DFT results

When rhombohedral Ba4SrSn5O15 in R-3m, no. 166 is calculated with DFT-r2SCAN, the effective mass of electrons is 0.21 m0.
We ran DFT-r2SCAN on monoclinic YAg2ScSe4 in P2/m, no. 10 and found that its effective mass of electrons is 1.30 m0.
When monoclinic C20H18 in C2, no. 5 (+1.2% biaxial strain in the (001) plane) is calculated with r²SCAN+D3(BJ), the effective mass of electrons is 3.23 m0.
When monoclinic C2H6N4S in C2/c, no. 15 is calculated with r²SCAN+rVV10, the effective mass of electrons is 2.80 m0.